Zr-Hf-Zn compound Zr$_3$HfZn$_4$ (space group P4/mmm) | MACE-MPA-0 (machine-learned potential) | formation energy: -0.3 eV per atom